Formula & Space group & Functional & Cell volume V [Å³] & Number of atoms in the cell \\
\hline
AgGaTe$_{2}$ & I$\bar{4}$2d & B3LYP & 523.2 & 16 \\